Compound; Space group; System; Method; Remark; Result
YPd₄Au₃O₁₂; Im-3; -; r²SCAN; -; "ħω_p 3.29 eV; rms Fermi velocity ⟨v_F²⟩^(1/2) 3.31 ×10⁵ m/s; ρ0 × λ 15.7 ×10⁻¹⁶ Ω m²"
La₃Au₂N; Cmcm; -; r²SCAN; -; "ε2^inter(3 eV) 5.3; ε2^inter(5 eV) 8.2"
Fe₃Sn; I4/mmm; -; r²SCAN; -; "partial DOS of Fe 3d states at EF per eV and Fe atom 0.61; partial DOS of Sn 5s states at EF per eV and Sn atom 0.040; partial DOS of Sn 5p states at EF per eV and Sn atom 0.24"
CuAsF5; C2/c; -; DFT-LDA; not the ground state; largest on-site spin moment 0.000 Bohr magnetons
BeSnAsP; Cc; -; r²SCAN; -; elastic stiffness constant C46 0.2 GPa
Ga₆N₅As; P31m; -; SevenNet-0+D3(BJ) (machine-learned potential); -; ΔHf -0.30 eV per atom
Ba₃Pd₄Si₄; Immm; -; r²SCAN; -; "ε2^inter(0.5 eV) 37; ε2^inter(0.75 eV) 30; ε2^inter(1 eV) 43; ε2^inter(1.25 eV) 24; ε2^inter(1.5 eV) 16; ε2^inter(2 eV) 9.5"
La6Pd6P17; I-43m; -; r²SCAN; -; "shear modulus G 52.9 GPa; Young's modulus 135 GPa; transverse contraction ratio 0.28; calculated density 5.77 g cm⁻³; B 100 GPa; elastic anisotropy index Aᵁ 0.22"
NbOBr₂; C2; -; r²SCAN+rVV10 and r²SCAN; -; "square of the largest thickness-shear coupling factor k 38.0 %; maximum effective transverse piezoelectric coefficient e31,f 0.90 C/m²; largest piezoelectric energy harvesting (PEH) figure of merit 8.9 GPa"
Ba₃Au₈; Immm; -; r²SCAN; -; "CIELAB lightness L* 73; redness (a*) 3; CIE 1976 b* coordinate 9; C* (CIELAB color) 9"
ZrNbGe; P4/nmm; -; r²SCAN; -; DOS(EF) 0.41 per eV per atom
WTe₃O₁₂; P-1; -; r²SCAN; -; ΔHf -1.26 eV per atom
NdTaO₄; P2₁/c; -; r²SCAN; 4f levels left out; "calculated Eg (direct) 4.27 eV; calculated energy gap including spin-orbit interaction 4.08 eV; calculated minimum vertical band gap in the presence of SOC 4.17 eV"
Mg₂Ge₃O₈; C2/m; lithium-for-magnesium substitution; DD-RSH-CAM; further charges may be stable; "E(0/-1) - E_VBM 2.64 eV; E_CBM - E(0/-1) 4.57 eV"
InAu₇Ge₂; I4/mmm; -; GGA-PBEsol; -; "mean density of states in a window of roughly ±0.2 eV centred on EF 0.356 states/eV per atom; Hill-averaged shear modulus GH 11.45 GPa; E_VRH 33.27 GPa; C11 139.8 GPa; C12 95.59 GPa; C13 121.9 GPa"
TaNi2Cu; Pmmn; -; r²SCAN; -; "CIELAB lightness L* 78; redness (a*) 1; CIE 1976 b* coordinate -2; C* (CIELAB color) 2"
LaFeNiAs2; I-4m2; -; r²SCAN; -; atomic volume 18.2 A^3/atom
Fe₂IrPt; P4/mmm; -; r²SCAN; -; "ħω_p 4.47 eV; rms Fermi velocity ⟨v_F²⟩^(1/2) 4.44 ×10⁵ m/s; ρ0 × λ 11.8 ×10⁻¹⁶ Ω m²; minimum unscreened plasma frequency 3.58 eV; largest principal plasma frequency 5.85 eV; resistivity–mean free path product along the best axis 6.92 ×10⁻¹⁶ Ω m²"
gold (100)/tetragonal germanium dioxide (100) interface; -; -; r²SCAN+rVV10; this method failed a lab check: work of separation; W_sep 0.547 J m⁻²
CdHgSe₂; P3m1; 4/4 SL; r²SCAN; -; "calculated density 6.688 g cm⁻³; average nearest-neighbor distance 2.666 Å; a-axis lattice constant 4.356 Å; unit-cell parameter c 28.46 Å; average distance from Cd to its 4 nearest neighbors 2.660 Å; average distance from Hg to its 4 nearest neighbors 2.675 Å"
CrB-type ThRh; -; -; r²SCAN; -; "critical temperature for superconductivity with Coulomb parameter μ* = 0.10 0.24 K; critical temperature for superconductivity with Coulomb parameter μ* = 0.16 0.00 K"
YbRh₂; Fd-3m; -; r²SCAN; -; "mean Bader charge on ytterbium atoms 1.44 e; mean Bader charge on rhodium atoms -0.72 e"
La₄ZnAl₃; R-3m; -; r²SCAN; -; "real part ε1 of the complex permittivity for 633 nm light -1.1; ε″(633 nm) 23"
Sc₂S₃; Fddd; antimony-for-scandium substitution (site 1 of 2), 1 out of 16; r²SCAN; -; substitution energy 5.18 eV